r²SCAN predicts that Rh₂Ni₂Mo (C2/m) has a magnetic moment of 0.18 μB/atom. LDA+U gives Pt₃CoO₆ (Cmmm) (at 4 gigapascals) (remark: not the ground state) a magnetic moment of 0.30 μB/atom. PBEsol predicts that CdMnS2 (Pmm2) (remark: not the ground state) has a magnetic moment of 1.25 μB/atom. r²SCAN gives Al₉Mn₂Sr (P6/mmm) a magnetic moment of 0.30 μB/atom. r²SCAN gives Ga₃PtSr₃ (C2/m) a magnetic moment of 0.00 μB/atom. PBEsol predicts that PbMn₃ (P4mm) has a magnetic moment of 0.00 μB/atom. r2SCAN+rVV10 predicts that SnO₂ (P2₁/c) has a magnetic moment of 0.00 μB/atom. r2SCAN+rVV10 predicts that SnAsSe₃ (R3m) has a magnetic moment of 0.00 μB/atom. MS0 predicts that Ru4CoAu4 (I4/mmm) has a magnetic moment of 0.48 μB/atom. r2SCAN+SOC predicts that SnPt₂U (P6₃/mmc) has a magnetic moment of 0.40 μB/atom. r²SCAN predicts that SnAlInCdN₄ (I-4) has a magnetic moment of 0.00 μB/atom. r²SCAN predicts that AlVMn₂ (Fm-3m) has a magnetic moment of 1.04 μB/atom. Experimentally, it has a saturation moment per atom of 0.455 μB (L2_1).